Calculated properties

Q: What does r²SCAN shifted to the HSE06 gap give for H2 O3 P1 Rb1 [P2₁/c]?
A: The b-axis refractive index at 589 nm is 1.51, the principal refractive index at 589 nm (18° from a) is 1.53 and the refractive index at 589 nm at 31° to the c axis is 1.56.

Q: What does r²SCAN+U+rVV10 shifted to the HSE06 gap give for Ti2IBr3 [Pmn21]?
A: The refractive index na at 589 nm is 2.17, the b-axis refractive index at 589 nm is 2.11 and the refractive index along the c axis at 589 nm is 2.01.

Experiment gives NH4NO3 (P-421m) a refractive index of 1.509 (tetragonal, stable 84 to 125 C, at 589 nm, in the basal plane) and a refractive index of 1.585 (tetragonal, at 589 nm, greatest principal value).
Q: What does r²SCAN+rVV10 shifted to the HSE06 gap give for NH4NO3 [P-421m]?
A: The index of refraction at 589 nm for light polarized perpendicular to the c-axis is 1.57 and the refractive index along the c axis at 589 nm is 1.73.

Task: estimate the r²SCAN shifted to the HSE06 gap result for Ag1 F6 Li1 Pd1 [P3̄1c].
Answer: index of refraction at 589 nm for light polarized perpendicular to the c-axis 3.10 and refractive index along the c axis at 589 nm 3.56

Q: What does r²SCAN+rVV10 shifted to the HSE06 gap give for Sr2InUS6 [R3]?
A: The index of refraction at 589 nm for light polarized perpendicular to the c-axis is 2.59 and the refractive index along the c axis at 589 nm is 2.57.

Q: What does r²SCAN+rVV10 shifted to the HSE06 gap give for La(H₂PO₂)₃·H₂O [P1̄]?
A: The index of refraction at 589 nm along a principal axis tilted 18° from b is 1.63, the principal refractive index at 589 nm (57° from a) is 1.66 and the principal refractive index at 589 nm (38° from a) is 1.66.

Task: estimate the r²SCAN+U shifted to the HSE06 gap result for Co1 O6 Pt1 Sb1 [P4₂nm].
Answer: index of refraction at 589 nm for light polarized perpendicular to the c-axis 2.87 and refractive index along the c axis at 589 nm 2.99

Task: estimate the r²SCAN+U shifted to the HSE06 gap result for Ba1 Cr1 Cu1 F7 [Cc].
Answer: refractive index at 589 nm at 17° to the c axis 1.55, b-axis refractive index at 589 nm 1.55 and principal refractive index at 589 nm (12° from a) 1.57